Computed values

[r²SCAN] NiCuBe2 (Fm-3m): r2SCAN resistivity of a square wire of width 8 nm at 300 K = 12.3 μΩ cm